- Hf5Al3N(10-11) with a Ti2Se(100) overlayer: r2SCAN+rVV10 interface separation energy 3.06 J m-2, closest atomic contact across the interface 2.02 Å, contact potential Vc -0.02 eV
- Pna21 ZnSiN2(100) on C2/m MgV2O6(001): r2SCAN+rVV10 interface separation energy 1.28 J m-2, closest atomic contact across the interface 1.66 Å, dipole-induced potential shift at the interface 0.17 eV
- SnO2(110) with a HgCdO2(100) overlayer: r2SCAN+rVV10 interface separation energy 0.958 J m-2, closest atomic contact across the interface 2.10 Å, dipole-induced potential shift at the interface -0.551 eV
- Co2Si(001) with a WSi2(001) overlayer, fit 2: r2SCAN+rVV10 interface separation energy 4.07 J m-2, closest atomic contact across the interface 2.13 Å, contact potential Vc -0.205 eV
- TiSi2(010) (Cmcm) with a TiW(100) [bcc (100)] overlayer: r2SCAN+rVV10 interface separation energy 4.14 J m-2, closest atomic contact across the interface 2.44 Å
- Li2Se(110) with a KHoS2(10-14) overlayer: r2SCAN+rVV10 interface separation energy 0.69 J m-2, closest atomic contact across the interface 2.48 Å, dipole-induced potential shift at the interface -0.88 eV
- R-3 CaSnO3(01-12) on P63/m Ba4Ta2O9(0001): r2SCAN+rVV10 interface separation energy 1.03 J m-2, closest atomic contact across the interface 2.30 Å, dipole-induced potential shift at the interface 1.99 eV
- Hf5Si3(10-11) with an YSi(010) overlayer: r2SCAN+rVV10 interface separation energy 2.41 J m-2, closest atomic contact across the interface 2.67 Å, contact potential Vc -1.22 eV
- HfTe2(0001) with a Cu3Au(111) overlayer: r2SCAN+rVV10 interface separation energy 0.866 J m-2, closest atomic contact across the interface 2.70 Å, contact potential Vc 0.141 eV
- P-6m2 InSe(0001) on P63/mmc ScAl3C3(0001): r2SCAN+rVV10 interface separation energy 0.868 J m-2, closest atomic contact across the interface 2.97 Å
- SrMnO3(100) with a BaWO4(001) overlayer: r2SCAN+rVV10 interface separation energy 1.42 J m-2, closest atomic contact across the interface 2.02 Å, dipole-induced potential shift at the interface -0.974 eV
- Bi2In4S9(001) with a HfRu(110) overlayer: r2SCAN+rVV10 (remark: this method failed a lab check: work of separation) interface separation energy 2.58 J m-2
- CoSi(100) with a TiC(100) overlayer, fit 3: r2SCAN+rVV10 interface separation energy 2.54 J m-2, closest atomic contact across the interface 1.92 Å, contact potential Vc 0.0745 eV
- Fm-3m CoSi2(110) on Pca21 ZrO2(110): r2SCAN+rVV10 (remark: this method failed a lab check: work of separation) interface separation energy 1.81 J m-2
- Im-3m Na(110) on Fm-3m LaH2(110), fit 3: r2SCAN+rVV10 interface separation energy 0.631 J m-2, closest atomic contact across the interface 2.39 Å, contact potential Vc 1.17 eV
- CdP2(100) with an AlInN2(010) [wurtzite (10-10)] overlayer: r2SCAN+rVV10 interface separation energy 1.48 J m-2, closest atomic contact across the interface 2.23 Å, dipole-induced potential shift at the interface -0.02 eV